Compound, Space group, Functional, Remark, Result
HfSnGe2O8, No. 47, PBEsol, -, unit cell volume 130.6 Å³; number of formula units Z 1
Tb4RhCd, F-43m, r2SCAN, -, unit cell volume (96 atoms) 2505 Å³; volume per atom 26.09 Å³
LiNi2Al, No. 123, PBEsol, -, unit cell volume 44.52 Å³; number of formula units Z 1
Ti2ReRu, Fm-3m, PET-OMat-S (machine-learned potential), -, unit-cell volume (16 atoms) 238.3 Å³
CaYZn2, No. 225, r2SCAN, -, unit cell volume (Z = 4) 370.0 Å³; volume per atom 23.12 Å³
ZrSiO4, F-43m, PBEsol, -, cell volume 560.2 Å³; number of atoms in the cell 24; volume per atom 23.34 Å³
Hf4TaC5, No. 87, PBEsol, -, unit-cell volume (20 atoms) 238.4 Å³
TiTa2O7, P21/c, r²SCAN+rVV10, -, cell volume V (80 atoms) 908.0 Å³
KTe, Pbam, PBEsol+D4+SOC, -, unit cell volume (8 atoms) 263.8 Å³
Cs2CuAuO2, No. 44, r2SCAN, -, unit cell volume (24 atoms) 619.2 Å³; volume per atom 25.80 Å³
Ba4CaB3N6, Im-3m, r2SCAN, -, conventional cell volume 492.8 Å³; number of formula units Z 2
HfTiIr4, No. 216, PBEsol, -, unit-cell volume 383.1 Å³; number of formula units Z 4; volume per atom 15.96 Å³
KHf2(AsO4)3, No. 167, r2SCAN, -, "cell volume V (hexagonal axes, Z = 6) 1742 Å³"
Nb3Ir5, No. 42, r2SCAN, -, unit cell volume (32 atoms) 492.5 Å³; volume per atom 15.39 Å³
cubic rubidium niobate, -, r2SCAN, -, unit-cell volume (Z = 1) 65.95 Å³
tau-MnAl, P4/mmm, MACE-MPA-0 (machine-learned potential), doubtful: it relaxed to a cell whose proportions differ from the given one's by over 8%, cell volume (Z = 1) 26.69 Å³; volume per atom 13.34 Å³
HfZrTi4N6, No. 8, MACE-MPA-0 (machine-learned potential), -, cell volume V 251.6 Å³; number of formula units Z 2; volume per atom 10.48 Å³
platinum diiodide, No. 12, r²SCAN+D4, -, unit-cell volume (6 atoms) 208.7 Å³; volume per atom 34.78 Å³
zinc-blende BeSe, F-43m, r²SCAN0, -, unit-cell volume 136.3 Å³; number of atoms in the cell 8
FeIn2Se3S, P21/m, r²SCAN+rVV10, -, cell volume 354.6 Å³; number of formula units Z 2
Al4Mo5ReN12, Amm2, r2SCAN, -, volume of the unit cell (Z = 2) 425.5 Å³; volume per atom 9.670 Å³
dicobalt phosphide, No. 225, r2SCAN, -, unit-cell volume 133.1 Å³; number of atoms in the cell 12
ZnFe2CrO6, No. 146, PBEsol, -, "cell volume (hexagonal axes, Z = 3) 284.9 Å³"
CsLiLa2S4, No. 63, r²SCAN+rVV10, -, volume of the conventional unit cell (32 atoms) 889.9 Å³
scandium oxysulfide, No. 164, r2SCAN, -, cell volume 67.58 Å³; number of formula units Z 1
Al(IO3)3, P63, r2SCAN, -, unit cell volume (26 atoms) 369.7 Å³; volume per atom 14.22 Å³
Y5SbAs4, Immm, SevenNet-l3i5 (machine-learned potential), -, volume of the unit cell 519.0 Å³; number of formula units Z 2
W3Ta, No. 223, MACE-MPA-0 (machine-learned potential), -, volume of the unit cell 133.7 Å³; number of atoms in the cell 8; volume per atom 16.72 Å³
TiSiN2O, Cc, PBEsol, -, unit cell volume 282.0 Å³; number of atoms in the cell 20; volume per atom 14.10 Å³
Hf3Ru, No. 71, optPBE-vdW, -, unit-cell volume (Z = 2) 157.3 Å³; volume per atom 19.66 Å³
Y2Ge2Te5, No. 164, rev-vdW-DF2, -, conventional cell volume (Z = 1) 278.1 Å³; volume per atom 30.90 Å³
CdInGaS4, No. 16, MACE-MPA-0 (machine-learned potential), -, conventional cell volume (7 atoms) 177.2 Å³